Simulation summary

We ran HSE06 on hexagonal perovskite Ta4Ba5O15 and found that its net moment per formula unit is 0.00 μB.

We ran HSE06 on CoIrTi6 (I4/mmm) (remark: another spin order may be lower) and found that its net moment per formula unit is 1.28 μB.

When Pt2VS4Te2 (C2/m) is calculated with LDA (remark: another spin order may be lower), the net moment per formula unit is 1.29 μB.

When PrNiO2 (P4/mmm) is calculated with PBEsol+U+SOC (remark: another spin order may be lower), the net moment per formula unit is 1.82 μB.

When Al6Fe6Zr (Immm) is calculated with r2SCAN, the net moment per formula unit is 12.01 μB.

When PdNa2P2O7 (P-1) is calculated with r²SCAN+rVV10, the net moment per formula unit is 0.00 μB.

When Cr2YSi2 (I4/mmm) is calculated with HSE06, the net moment per formula unit is 0.00 μB.

When Ga5AuCo4 (P4/mmm) is calculated with LAK (remark: other calculations of this phase find no net moment), the net moment per formula unit is 2.63 μB.

When FeGeOSe (Pca21) is calculated with r²SCAN+rVV10 (remark: not the ground state), the net moment per formula unit is 4.0 μB.

When CrWTi (I4mm) is calculated with r2SCAN, the net moment per formula unit is 0.21 μB.

We ran r2SCAN on CaAlB3O7 (Cmme) and found that its net moment per formula unit is 0.00 μB.

When IrV3 (Fm-3m) is calculated with r2SCAN, the net moment per formula unit is 0.1 μB.